First-principles data

1. Y$_{2}$Pt$_{2}$In (P4/mbm, #127): DFT-r2SCAN volume of the conventional unit cell (Z = 2) 219.7 Å³
2. MoTi$_{2}$SiC$_{4}$ (P3m1, #156): DFT-PBEsol cell volume 97.03 Å³, number of atoms in the cell 8
3. NaGaSe$_{2}$ (I-42d, #122): DFT-PBEsol unit cell volume 417.1 Å³, number of formula units Z 4, volume per atom 26.07 Å³
4. BaCaH$_{2}$N$_{2}$ (I4$_{1}$md, #109): TPSS unit-cell volume 354.7 Å³, number of formula units Z 4
5. Ti$_{4}$WRu$_{3}$ (P4/mmm, #123): DFT-r2SCAN volume of the unit cell (8 atoms) 118.3 Å³
6. Ag$_{2}$HgZnF$_{4}$ (I-42m, #121): DFT-r2SCAN unit cell volume (16 atoms) 279.2 Å³
7. MgSc$_{2}$SiO$_{6}$ (P-6m2, #187): DFT-r2SCAN conventional cell volume 107.3 Å³, number of atoms in the cell 10, volume per atom 10.73 Å³
8. CsU$_{2}$Se$_{6}$ (Immm, #71): DFT-r2SCAN unit cell volume (Z = 2) 538.6 Å³
9. ScAlN$_{2}$ (P4/mmm, #123): DFT-r2SCAN conventional cell volume (4 atoms) 40.11 Å³
10. Ag3NbSe3Te (R3m): MACE-MPA-0 (machine-learned potential) unit-cell volume (hexagonal axes, Z = 3) 756.0 Å³, volume per atom 31.50 Å³
11. CaAg$_{3}$Ga$_{2}$ (Cmmm, #65): DFT (LDA) unit cell volume (12 atoms) 218.9 Å³
12. Cs$_{2}$PbW$_{3}$O$_{12}$ (P-3c1, #165): DFT-r2SCAN cell volume V 819.4 Å³, number of formula units Z 2
13. cubic PbTiO3 (Pm-3m): DFT-PBE conventional cell volume (Z = 1) 62.33 Å³, volume per atom 12.47 Å³
14. CoAl$_{5}$ (I4/mcm, #140): r2SCAN+rVV10 cell volume V 365.4 Å³, number of atoms in the cell 24
15. FeCoTi$_{2}$ (Fm-3m, #225): DFT-r2SCAN (remark: doubtful) unit cell volume 211.8 Å³, number of formula units Z 4, volume per atom 13.24 Å³
16. Ga$_{4}$PN$_{2}$Sb (I-42m, #121): DFT-PBEsol unit cell volume (16 atoms) 271.6 Å³
17. PrMoC2 (Pnma): DFT-r2SCAN unit cell volume 233.8 Å³, number of formula units Z 4
18. InAl$_{3}$N$_{3}$Sb (P3m1, #156): vdW-DF3-opt1 cell volume V 126.7 Å³, number of formula units Z 1
19. BaCaTe$_{2}$ (R3m, #160): DFT-r2SCAN unit cell volume (hexagonal axes) 456.2 Å³, number of formula units Z 3
20. Li2AcBSe3S (Cm): DFT-HSE06 conventional cell volume (16 atoms) 334.5 Å³, volume per atom 20.91 Å³
21. MgZn$_{2}$Te$_{3}$ (Cmc2$_{1}$, #36): PET-OMat-S+D3(BJ) (machine-learned potential) volume of the conventional unit cell (24 atoms) 715.1 Å³
22. sodium bismuth fluoride (P3): r2SCAN+rVV10 volume of the conventional unit cell 232.2 Å³, number of formula units Z 3
23. Ga3Al2N5 (R3m): DFT-r2SCAN cell volume (hexagonal axes, 30 atoms) 329.8 Å³
24. Tl$_{2}$SeCl$_{2}$F$_{4}$ (I4/mmm, #139): r2SCAN+rVV10 volume of the unit cell (Z = 2) 428.2 Å³
25. SnSi2CGe2 (Cm): DFT-PBE unit cell volume (Z = 2) 232.4 Å³
26. hafnium titanate (HfTiO$_{4}$) (P1, #1): DFT-r2SCAN unit-cell volume 268.8 Å³, number of atoms in the cell 24
27. wurtzite MgS (P63mc): DFT-PBEsol unit-cell volume 90.09 Å³, number of formula units Z 2
28. In3Ga2As2P3 (R3m): SevenNet-0 (machine-learned potential) conventional cell volume (hexagonal axes) 761.2 Å³, number of formula units Z 3
29. La$_{4}$N$_{2}$O$_{3}$ (C2/m, #12): DFT-PBEsol unit cell volume 338.6 Å³, number of atoms in the cell 18
30. Ti8Ga2C4Bi3 (R3): DFT-r2SCAN unit cell volume (hexagonal axes, Z = 6) 1766 Å³, volume per atom 17.31 Å³
31. ZnPd$_{5}$Al$_{4}$ (P4/mmm, #123): DFT-r2SCAN cell volume 141.5 Å³, number of formula units Z 1
32. TaRu$_{2}$In (Fm-3m, #225): MACE-MPA-0 (machine-learned potential) unit-cell volume (16 atoms) 257.2 Å³, volume per atom 16.08 Å³